Calculated properties

Ni3Sn-type Mg$_{0.75}$Cd$_{0.25}$ by GGA-PBEsol → cell volume (8 atoms) 169.1 Å³
Zr$_{8}$FeNiCo$_{2}$ (P422) by GGA-PBEsol → cell volume (12 atoms) 212.7 Å³
MoSe$_{4}$ (P1) by r²SCAN+rVV10 → cell volume (60 atoms) 1537 Å³, volume per atom 25.61 Å³
Ni$_{6}$GeTe$_{2}$ (I4mm) by r²SCAN → cell volume 259.0 Å³, number of atoms in the cell 18, volume per atom 14.39 Å³
Ra2Ba4Er3Pa3O18 (C2/m) by r²SCAN+rVV10 → cell volume 993.6 Å³, number of atoms in the cell 60
ZnSe by GGA-PBE → cell volume (8 atoms) 188.5 Å³
HfZr$_{2}$TiO$_{8}$ (C222) by r²SCAN → cell volume 324.0 Å³, number of formula units Z 2
Y$_{2}$MgSe$_{4}$ (Fd$\bar{3}$m) by GGA-PBE → cell volume (56 atoms) 1596 Å³
Mg$_{8}$Mo$_{16}$O$_{31}$N (Cm) by r²SCAN+U → cell volume (Z = 2) 1350 Å³, volume per atom 12.05 Å³
Ti$_{4}$CuAg$_{5}$ (Amm2) by HSE → cell volume (20 atoms) 337.7 Å³, volume per atom 16.89 Å³
Sr4Zn4Bi3AsF4 (I4mm) by GGA-PBEsol → cell volume 682.2 Å³, number of formula units Z 2, volume per atom 21.32 Å³
florenskyite (TiFeP) by r²SCAN → cell volume (12 atoms) 146.3 Å³
MnRhAsO (P4/nmm) by r²SCAN+rVV10 → cell volume (8 atoms) 137.2 Å³
FePtBi$_{6}$ (C2/m) by GGA-PBEsol → cell volume 880.2 Å³, number of atoms in the cell 32
Sr$_{2}$CdCu (R3m) by r²SCAN → cell volume (hexagonal axes) 430.0 Å³, number of formula units Z 3, volume per atom 35.83 Å³
La4AsTe2S (P2/m) by r²SCAN+rVV10 → cell volume 243.4 Å³, number of formula units Z 1
ZrHfCu (P4/nmm) by GGA-PBEsol → cell volume (Z = 2) 110.1 Å³
Co$_{13}$O$_{16}$ (R$\bar{3}$m) by r²SCAN+U → cell volume (hexagonal axes, Z = 3) 828.2 Å³, volume per atom 9.520 Å³
ScZn$_{2}$SbS$_{6}$ (R3) by r²SCAN → cell volume (hexagonal axes) 601.0 Å³, number of formula units Z 3
Sn$_{3}$GeS$_{6}$Se$_{2}$ (P3m1) by r²SCAN+rVV10 → cell volume 277.7 Å³, number of formula units Z 1, volume per atom 23.14 Å³
Sr₂CrRuO₆ (R-3, rhombohedral) by r²SCAN → cell volume (hexagonal axes, 30 atoms) 357.9 Å³
Ca2La3Ge5 (P-1) by r²SCAN → cell volume (Z = 2) 532.0 Å³
SbAsTe2I2 (Cm) by r²SCAN+rVV10 → cell volume (Z = 2) 421.0 Å³
AgTe3 (Im-3m) by MACE-MPA-0 (machine-learned potential) → cell volume (Z = 2) 231.7 Å³
ScPoI (Pmmn) by r²SCAN+rVV10 → cell volume (Z = 2) 208.9 Å³
RuGe (Pm-3m) by GGA-PBEsol → cell volume 27.05 Å³, number of formula units Z 1
MnSc$_{2}$TiO$_{6}$ (R3) by r²SCAN+U → cell volume (hexagonal axes, 30 atoms) 339.3 Å³, volume per atom 11.31 Å³
RhIr$_{2}$Te$_{3}$Cl$_{3}$ (C2/m) by r²SCAN+D4 → cell volume (Z = 4) 880.6 Å³, volume per atom 24.46 Å³
Zn$_{2}$PtO$_{4}$ (Cmmm) by HSE → cell volume (14 atoms) 159.9 Å³, volume per atom 11.42 Å³
Hg$_{3}$Ga$_{3}$SbAs$_{2}$Te$_{3}$ (Cm) by r²SCAN → cell volume (Z = 2) 710.1 Å³
TaAl (P4/mmm) by r²SCAN → cell volume (Z = 1) 33.16 Å³
CsLuS$_{2}$ (P6$_{3}$/mmc) by rMS-RPBEl → cell volume (Z = 2) 229.4 Å³